Calculations on CuZn(110) on LaGaO3(100) (orthorhombic perovskite structure) with r2SCAN+rVV10 (remark: this method failed a lab check: a work of adhesion's change between two substrates) yield a work of separation of 1.13 J/m², a work of adhesion (at most twice the metal's surface energy) of 1.13 J/m² and a contact angle of 108 degrees.
With PBEsol+D3, we obtain for ordered Cs2Rb2Zn0.5Hg0.5Bi2 (C2/m, no. 12) a theoretical band gap of 0.36 eV.
Calculations on Ti on Al's site in θ-Al2O3 (C2/m) (site 4i at 0.34 0 0.18, in the growth that favours it most) with r2SCAN with HSE06 band edges yield a formation energy with Fermi level at valence band top (charge +1) of -2.98 eV, a formation energy with Fermi level at valence band top (charge -1) of 6.64 eV and a formation energy with Fermi level at valence band top (charge -2) of 13.96 eV.
Calculations on holes in LaScGe2O7 (C2) with HSE06 + SOC yield a highest power factor over relaxation time (300 K) of 15 ×10¹⁰ W/(m K² s), a highest power factor over relaxation time (600 K) of 22 ×10¹⁰ W/(m K² s) and a highest power factor over relaxation time (900 K) of 22 ×10¹⁰ W/(m K² s).
With r2SCAN+D4, we obtain for Bi3AlS6 (R3m, no. 160) (remark: doubtful) an electron effective mass of 0.34 m_e.
With DFT-HSE06, we obtain for MgHg4Te5 (I-4m2) a theoretical band gap of 0.43 eV.
With HSE06 + SOC, we obtain for electrons in W2MoS6 (P3m1) a Seebeck coefficient at 600 K (doping 1e+18 per cm³) of -580 μV/K, a Seebeck coefficient at 600 K (doping 1e+19 per cm³) of -383 μV/K, a Seebeck coefficient at 600 K (doping 1e+20 per cm³) of -198 μV/K and a Seebeck coefficient at 600 K (doping 1e+21 per cm³) of -99 μV/K.
Calculations on BaRu3Sn6 (Cmcm, no. 63) with DFT-r2SCAN yield a plasma frequency of 2.38 eV, a rms Fermi velocity of 3.72 ×10⁵ m/s, a resistivity times mean free path of 36.6 ×10⁻¹⁶ Ω m², a lowest plasma frequency of 0.75 eV, a highest plasma frequency of 3.35 eV and a resistivity times mean free path along best axis of 18.8 ×10⁻¹⁶ Ω m².